Simulation summary

With DFT (r2SCAN), we obtain for MoCrNi14 in P4/mmm a cell volume V (16 atoms) of 174.6 Å³.
Calculations on NaLiLa6Co4Zn2B4 in P4mm with r2SCAN+rVV10 yield a cell volume V of 367.7 Å³ and a number of formula units Z of 1.
Calculations on NaGeI3 in P21/m with DFT-PBEsol (remark: doubtful: it relaxed to a cell whose proportions differ from the given one's by over 8%) yield a cell volume V of 360.6 Å³ and a number of formula units Z of 2.
With DFT (r2SCAN), we obtain for LaNiAl6 in P4/mmm a cell volume V of 148.6 Å³ and a number of atoms in the cell of 8.
With DFT-PBEsol, we obtain for Ga4PBi3 in R3m a cell volume V (hexagonal axes, Z = 3) of 686.6 Å³.
With DFT (LDA), we obtain for Sn6C5Ge in P3m1 a cell volume V of 204.0 Å³ and a number of formula units Z of 1.
With DFT-PBEsol, we obtain for Sc5GeS4 in I4/m a cell volume V (Z = 2) of 354.9 Å³.
With DFT (r2SCAN), we obtain for Pb2HfO4 in I4/mmm a cell volume V (14 atoms) of 231.8 Å³.